YReCo (#74)
functional: a learned potential, quasi-harmonic to first order, at constant pressure, without any electrons' part, on a structure that the potential relaxed and DFT didn't
heat capacity at constant pressure at 300 K by a learned potential: 72.3 J/(mol K)

ScIn3S6 (#163)
functional: a learned potential, quasi-harmonic to first order, at constant pressure, without any electrons' part, on a structure that the potential relaxed and DFT didn't
heat capacity at constant pressure at 300 K by a learned potential: 226 J/(mol K)

SrCoGe3 (#107)
functional: a learned potential, quasi-harmonic to first order, at constant pressure, without any electrons' part, on a structure that the potential relaxed and DFT didn't
heat capacity at constant pressure at 300 K by a learned potential: 121.0 J/(mol K)

Co5Be3GeSi (R3m)
functional: a learned potential, quasi-harmonic to first order, at constant pressure, on a structure that the potential relaxed and DFT didn't
heat capacity at constant pressure at 300 K by a learned potential: 209 J/(mol K)

stannic oxide (SnO2) (#60)
functional: a learned potential, quasi-harmonic to first order, at constant pressure, without any electrons' part, on a structure that the potential relaxed and DFT didn't
heat capacity at constant pressure at 300 K by a learned potential: 54.6 J/(mol K)
measured: SnO2 (cassiterite, P42/mnm): heat capacity = 53.219 J/(mol K) (298 K)

SrCu4Zn2 (#62)
functional: a learned potential, quasi-harmonic to first order, at constant pressure, without any electrons' part, on a structure that the potential relaxed and DFT didn't
heat capacity at constant pressure at 300 K by a learned potential: 174.3 J/(mol K)

TaRe4Al4 (#139)
functional: a learned potential, quasi-harmonic to first order, at constant pressure, on a structure that the potential relaxed and DFT didn't
heat capacity at constant pressure at 300 K by a learned potential: 202.5 J/(mol K)

Ni2HfSb (#194)
functional: a learned potential, quasi-harmonic to first order, at constant pressure, without any electrons' part, on a structure that the potential relaxed and DFT didn't
heat capacity at constant pressure at 300 K by a learned potential: 96.8 J/(mol K)

Cu2AlBS4 (I-4)
functional: a learned potential, quasi-harmonic to first order, at constant pressure, without any electrons' part, on a structure that the potential relaxed and DFT didn't
heat capacity at constant pressure at 300 K by a learned potential: 164.8 J/(mol K)